Formula & Symmetry & Method & Result \\
\hline
NiAg3Al6 & Pnnm & r²SCAN & interband ε2 (0.5 eV) 69; interband ε2 (0.75 eV) 46; interband ε2 (1 eV) 40; interband ε2 (1.25 eV) 41; interband ε2 (1.5 eV) 36; interband ε2 (2 eV) 31 \\
Ca7Mg & I4/mmm & r²SCAN & interband ε2 (0.5 eV) 52; interband ε2 (0.75 eV) 23; interband ε2 (1 eV) 16; interband ε2 (1.25 eV) 15; interband ε2 (1.5 eV) 9.5; interband ε2 (2 eV) 3.8 \\
MgAu3Zn2 & Cmmm & r²SCAN & interband ε2 (3 eV) 5.1; interband ε2 (5 eV) 3.5 \\
Sr2Pt4AuSb3 & P-4m2 & r²SCAN & interband ε2 (3 eV) 8.2; interband ε2 (5 eV) 6.4 \\